DFT results

[HSE06+BSE] GaLuCl6 [C2] (remark: doubtful): binding energy of the lowest direct exciton = 1.554 eV, energy of the lowest bright exciton = 3.894 eV, onset of strong absorption (10 per μm) = 3.784 eV, reflectance at 589 nm = 9.781 %, refractive index at 589 nm = 1.910
[HSE06+BSE] CClN [I4mm], at 1.5 GPa: binding energy of the lowest direct exciton = 2.947 eV, energy of the lowest bright exciton = 4.781 eV, refractive index at 589 nm with excitons = 1.729
[HSE06+BSE] TeCl3 [Cm]: binding energy of the lowest direct exciton = 1.428 eV, energy of the lowest bright exciton = 2.571 eV
[HSE06+BSE] LaBaNaBr6 [P3], +0.5% biaxial strain in the (0001) plane (remark: doubtful): binding energy of the lowest direct exciton = 0.976 eV, energy of the lowest bright exciton = 4.371 eV, refractive index at 589 nm with excitons = 2.048
[HSE06+BSE] CaSb2ZrO6 [R3]: binding energy of the lowest direct exciton = 0.520 eV, energy of the lowest bright exciton = 4.108 eV, refractive index at 589 nm with excitons = 2.259
[HSE06+BSE] LuScAs2O8 [I-4m2], +3% shear strain between [001] and [100] (remark: doubtful): binding energy of the lowest direct exciton = 0.663 eV, refractive index at 589 nm with excitons = 1.975
[HSE06+BSE] LiRbGeF6 [P312], +1.2% shear strain between [0001] and [1-100]: binding energy of the lowest direct exciton = 3.098 eV, energy of the lowest bright exciton = 6.540 eV, refractive index at 589 nm with excitons = 1.439
[HSE06+BSE] M'-TaLuO4 [P2/c] (remark: doubtful): binding energy of the lowest direct exciton = 1.273 eV, energy of the lowest bright exciton = 5.249 eV, onset of strong absorption (10 per μm) = 5.170 eV, reflectance at 589 nm = 13.00 %, refractive index at 589 nm = 2.127
[HSE06+BSE] CaSiN2 [I-42d]: binding energy of the lowest direct exciton = 0.517 eV, energy of the lowest bright exciton = 5.070 eV, refractive index at 589 nm with excitons = 2.260
[HSE06+BSE] H4NBr phase III, +1.5% uniaxial strain along [100]: binding energy of the lowest direct exciton = 0.577 eV, energy of the lowest bright exciton = 5.059 eV, refractive index at 589 nm with excitons = 1.861 [expt.: unstrained H4NBr (B2, Pm-3m): refractive index 1.7108 (at 589 nm)]
[HSE06+BSE] Li2RbCsBr4 [Imm2], +2.4% shear strain between [100] and [010]: binding energy of the lowest direct exciton = 0.664 eV, energy of the lowest bright exciton = 4.652 eV, refractive index at 589 nm with excitons = 1.835
[HSE06+BSE] Ca2HgF6 [Immm]: binding energy of the lowest direct exciton = 1.698 eV, refractive index at 589 nm with excitons = 1.656
[G0W0+BSE] NbScO4 [P-4m2]: binding energy of the lowest direct exciton = 0.426 eV, energy of the lowest bright exciton = 2.959 eV, refractive index at 589 nm with excitons = 2.684
[HSE06+BSE] double perovskite MoMgBa2O6: binding energy of the lowest direct exciton = 1.119 eV, energy of the lowest bright exciton = 3.063 eV
[HSE06+BSE] SrSiF6 [R-3]: binding energy of the lowest direct exciton = 2.005 eV, energy of the lowest bright exciton = 8.574 eV, refractive index at 589 nm with excitons = 1.459
[HSE06+BSE] β-BeO, -0.5% uniaxial strain along [001]: binding energy of the lowest direct exciton = 0.738 eV, refractive index at 589 nm with excitons = 1.754 [expt.: unstrained BeO (hexagonal, P63mc): refractive index 1.719 (293 K); unstrained BeO (wurtzite, P63mc): exciton binding energy 175 meV, or 0.175 eV]